Within r2SCAN, Ca2IrPt3Ga4 [P-4m2] is found to have a unit cell volume (10 atoms) of 185.2 Å³.
Ruddlesden-Popper Ba2ZrO4 [I4/mmm] was studied in r2SCAN, where its unit cell volume (14 atoms) equals 237.2 Å³ and its volume per atom equals 16.94 Å³.
Within r²SCAN+rVV10, PdBi3 [Im-3] is found to have a unit cell volume (Z = 8) of 949.8 Å³ and a volume per atom of 29.68 Å³.
NaAgCdSnS4 [I-4] was studied in r2SCAN, where its unit cell volume equals 409.0 Å³ and its number of formula units Z equals 2.
Within Stillinger-Weber (force field), ordered Hg0.5Zn0.5S [Pna2_1] is found to have a unit cell volume of 357.0 Å³ and a number of atoms in the cell of 16.
C18H12N2O2 [P-1] was studied in r²SCAN+rVV10, where its unit cell volume equals 639.9 Å³ and its number of formula units Z equals 2.
KAuTe [F-43m] was studied in PET-MAD-S 1.6 (machine-learned potential), where its unit cell volume equals 357.1 Å³ and its number of atoms in the cell equals 12.
Within PBEsol, antifluorite dipotassium selenide is found to have a unit cell volume of 442.2 Å³, a number of formula units Z of 4 and a volume per atom of 36.85 Å³.